Formula  Method  Hole eff. mass (b direction) [m_0]  Hole effective mass along the a axis [m_0]  c-axis hole effective mass [m_0]
orthorhombic CsReO₄  DFT-r2SCAN  9.9  37  38